CsGaSe₂ [C2/c], 2 GPa; r2SCAN50; calculated E_g (direct) 6.188 eV
Hf₄N₄At₃Br [Fmm2]; HSE06+D3(BJ); calculated E_g (direct) 2.132 eV
AlPO4 [P21], +2.4% biaxial strain in the (001) plane; LDA; calculated E_g (direct) 5.638 eV
Sr3N2 [C2/m], +3% uniaxial strain along [100], other dimensions held; GGA-PBEsol; calculated E_g (direct) 0.657 eV
Ba2SnZr3O9 [P4/mmm], on the lattice of Pb2SnZr3O9; r²SCAN; calculated E_g (direct) 3.604 eV
NiAs-type MgSe [P63/mmc]; HISS+SOC; calculated E_g (direct) 3.856 eV [experiment: MgSe (zincblende, F-43m): band gap = 4.0 eV]
Li2InCl3 [Immm]; r²SCAN; calculated E_g (direct) 3.427 eV
ScBiO₃ [Cc], under uniaxial strain of +1.5% in the [001] direction; B3PW91; calculated E_g (direct) 4.375 eV